We ran r2SCAN+U on Ni2NbO5 (space group Pbca) and found that its conventional cell volume (64 atoms) is 675.8 Å³.